Calculated properties

Compound & Space group & Theory & Result & expt. \\
\hline
BaSrIrGe & R3m & r²SCAN+rVV10 & shear modulus 8.8 GPa; elastic modulus (E) 23.7 GPa; Poisson ratio 0.36; calculated density 5.90 g cm⁻³; inverse volume compressibility 24.3 GPa; A^U 8.1 & - \\
ordered Hf$_{0.75}$Ti$_{0.25}$Si & Pm & DFT-r2SCAN & shear modulus 102 GPa; elastic modulus (E) 252 GPa; Poisson ratio 0.23; calculated density 8.79 g cm⁻³; inverse volume compressibility 157 GPa; A^U 0.37 & - \\
Sr$_4$OI$_6$ & P6$_3$mc & r²SCAN+rVV10 & shear modulus 13.2 GPa; elastic modulus (E) 34.5 GPa; Poisson ratio 0.30; calculated density 4.90 g cm⁻³; inverse volume compressibility 29.0 GPa; A^U 0.03 & density 4.94 g/cm³ (hexagonal, X-ray density) \\
B$_6$AsP$_5$ & P3m1 & DFT-r2SCAN & shear modulus 167 GPa; elastic modulus (E) 375 GPa & - \\
La$_4$SnSeS$_2$ & P2/m & r²SCAN+rVV10 & shear modulus 39.1 GPa; elastic modulus (E) 99.0 GPa; Poisson ratio 0.27; calculated density 5.95 g cm⁻³; inverse volume compressibility 70.6 GPa; A^U 1.7 & - \\
La$_6$P$_2$SeS$_3$ & C2/m & r²SCAN+rVV10 & shear modulus 45.4 GPa; elastic modulus (E) 115 GPa; Poisson ratio 0.27; calculated density 5.59 g cm⁻³; inverse volume compressibility 81.8 GPa; A^U 1.5 & - \\
Ta$_6$PdSb & Cmcm & DFT-PBEsol & shear modulus 37 GPa; elastic modulus (E) 103 GPa & - \\
CaYSe2 & P4/mmm & DFT-r2SCAN & shear modulus 43.2 GPa; elastic modulus (E) 107 GPa; Poisson ratio 0.24; calculated density 4.83 g cm⁻³; inverse volume compressibility 68.2 GPa; A^U 1.0 & - \\
Mn$_2$PdAu$_3$ & Cmmm & DFT-r2SCAN & shear modulus 38.7 GPa; elastic modulus (E) 106 GPa; Poisson ratio 0.37; calculated density 13.7 g cm⁻³; inverse volume compressibility 136 GPa; A^U 1.5 & - \\
BaGaAl & P4/nmm & DFT-r2SCAN & shear modulus 22.7 GPa; elastic modulus (E) 53.1 GPa; Poisson ratio 0.17; calculated density 4.64 g cm⁻³; inverse volume compressibility 24.4 GPa; A^U 1.4 & - \\
KBaHg6 & P-6m2 & DFT-r2SCAN & shear modulus 6 GPa; elastic modulus (E) 17 GPa & - \\
YCoIn & C2/m & DFT-r2SCAN & shear modulus 35.3 GPa; elastic modulus (E) 92.1 GPa; Poisson ratio 0.30; calculated density 6.85 g cm⁻³; inverse volume compressibility 78.0 GPa; A^U 2.0 & - \\